{"compound": "In4Al2P3SbAs2", "space_group": "R3", "method": "PET-OMAD-S (machine-learned potential)", "elastic constant C44 [GPa]": 23.81, "highest zone-centre vibration of the computed cell [cm⁻¹]": 367.7, "energy of mixing from In4Al2P3As3 and In4Al2P3Sb3 in the R3 structure [meV/atom]": 5.357, "Poisson's ratio (Hill average)": 0.301, "Vickers hardness (empirical estimate) [GPa]": 4.130, "longitudinal speed of sound in a polycrystal [km/s]": 4.517}
{"compound": "ZnCd6Te7", "space_group": "R3m, no. 160", "method": "Stillinger-Weber (force field)", "elastic constant C44 [GPa]": 17.44, "Poisson's ratio (Hill average)": 0.305, "longitudinal speed of sound in a polycrystal [km/s]": 3.482, "transverse speed of sound in a polycrystal [km/s]": 1.844, "elastic Debye temperature [K]": 191.2}
{"compound": "CdRhMg4", "space_group": "P4/mmm, no. 123", "method": "PET-OMAD-S (machine-learned potential)", "remark": "doubtful: it relaxed to a cell whose proportions differ from the given one's by over 8%", "elastic constant C44 [GPa]": 55.93, "Poisson's ratio (Hill average)": 0.293}
{"compound": "ScRuNiGa", "space_group": "F-43m", "method": "DFT-PBEsol", "elastic constant C44 [GPa]": 84.18, "Poisson's ratio (Hill average)": 0.311, "longitudinal speed of sound in a polycrystal [km/s]": 5.706, "transverse speed of sound in a polycrystal [km/s]": 2.986, "elastic Debye temperature [K]": 413.9}
{"compound": "Ti2AgAs3", "space_group": "P-4m2, no. 115", "method": "PET-OMat-S (machine-learned potential)", "elastic constant C44 [GPa]": 9.99, "Poisson's ratio (Hill average)": 0.380}
{"compound": "Ba6NiMn", "space_group": "P-31c", "method": "PET-OMat-S (machine-learned potential)", "remark": "not the ground state", "elastic constant C44 [GPa]": 8.47, "Poisson's ratio (Hill average)": 0.197, "longitudinal speed of sound in a polycrystal [km/s]": 2.424, "transverse speed of sound in a polycrystal [km/s]": 1.489, "elastic Debye temperature [K]": 132.8}
{"compound": "CsAg2YCl6", "space_group": "R-3", "method": "SevenNet-l3i5 (machine-learned potential)", "elastic constant C44 [GPa]": 3.40, "Poisson's ratio (Hill average)": 0.366, "longitudinal speed of sound in a polycrystal [km/s]": 2.435, "transverse speed of sound in a polycrystal [km/s]": 1.120, "elastic Debye temperature [K]": 114.5}
{"compound": "Fe4NbV", "space_group": "F-43m, no. 216", "system": "on the lattice of VReFe4", "method": "DFT-PBEsol", "remark": "doubtful", "elastic constant C44 [GPa]": 144.0, "largest spin moment on one atom [μB]": 0.724, "Poisson's ratio (Hill average)": 0.305, "longitudinal speed of sound in a polycrystal [km/s]": 7.273, "transverse speed of sound in a polycrystal [km/s]": 3.851, "elastic Debye temperature [K]": 570.9}
{"compound": "Rh3Sc3Ge2Si", "space_group": "P-62m, no. 189", "method": "MACE-MPA-0 (machine-learned potential)", "elastic constant C44 [GPa]": 86.98, "Poisson's ratio (Hill average)": 0.293, "longitudinal speed of sound in a polycrystal [km/s]": 5.821, "transverse speed of sound in a polycrystal [km/s]": 3.148, "elastic Debye temperature [K]": 412.2}
{"compound": "AlPrBaO4", "space_group": "I4mm, no. 107", "method": "SevenNet-l3i5 (machine-learned potential)", "remark": "doubtful: it relaxed to a cell whose proportions differ from the given one's by over 8%", "elastic constant C44 [GPa]": 71.59, "Poisson's ratio (Hill average)": 0.260, "longitudinal speed of sound in a polycrystal [km/s]": 5.689, "transverse speed of sound in a polycrystal [km/s]": 3.239, "elastic Debye temperature [K]": 444.1}
{"compound": "NiSc5", "space_group": "P63/mmc, no. 194", "method": "MACE-MPA-0 (machine-learned potential)", "elastic constant C44 [GPa]": 5.92, "Poisson's ratio (Hill average)": 0.369, "longitudinal speed of sound in a polycrystal [km/s]": 4.256, "transverse speed of sound in a polycrystal [km/s]": 1.940, "elastic Debye temperature [K]": 233.2}
{"compound": "Ge7Si5C2", "space_group": "R3m, no. 160", "method": "MACE-MPA-0 (machine-learned potential)", "elastic constant C44 [GPa]": 35.26, "Poisson's ratio (Hill average)": 0.299, "Vickers hardness (empirical estimate) [GPa]": 5.677}
{"compound": "Zn2Hg2SnTe5", "space_group": "R3m, no. 160", "method": "PET-MAD-S 1.6 (machine-learned potential)", "elastic constant C44 [GPa]": 6.40, "Poisson's ratio (Hill average)": 0.366, "longitudinal speed of sound in a polycrystal [km/s]": 2.886, "transverse speed of sound in a polycrystal [km/s]": 1.327, "elastic Debye temperature [K]": 137.2}